Calculated properties

- FeRhPd<sub>2</sub> (Fm-3m, no. 225): BLYP conventional cell volume 248.5 Å³, number of atoms in the cell 16
- La2TaNbO8 (Cm): r²SCAN conventional cell volume (24 atoms) 328.3 Å³
- LiCaInF6 (P-31c): r²SCAN conventional cell volume 238.1 Å³, number of formula units Z 2
- RbPmF<sub>4</sub> (P4/mmm, no. 123): r²SCAN conventional cell volume (Z = 1) 103.4 Å³, volume per atom 17.23 Å³
- Ga2Sb (P63/mmc): GGA-PBEsol conventional cell volume 127.6 Å³, number of atoms in the cell 6, volume per atom 21.27 Å³
- SnSiO<sub>4</sub> (Cmmm, no. 65): WC conventional cell volume 119.4 Å³, number of atoms in the cell 12
- VMn<sub>3</sub>Ge<sub>2</sub>C<sub>2</sub> (P3m1, no. 156): r²SCAN conventional cell volume (8 atoms) 90.58 Å³, volume per atom 11.32 Å³
- Li<sub>3</sub>MgNi<sub>3</sub>O<sub>8</sub> (P1, no. 1): r2SCAN+U conventional cell volume (Z = 1) 133.2 Å³
- GaAlN2 (P4/mmm): r2SCAN+SOC conventional cell volume (4 atoms) 35.34 Å³, volume per atom 8.834 Å³
- Ir2PdGa3 (P4/mmm): PET-OMAD-S (machine-learned potential) conventional cell volume (Z = 1) 83.97 Å³
- C12H12CuN8 (P-1): r2SCAN+rVV10 conventional cell volume (66 atoms) 637.6 Å³, volume per atom 9.660 Å³
- NaAgS (Cmme, no. 67): SevenNet-0 (machine-learned potential) conventional cell volume 297.8 Å³, number of atoms in the cell 12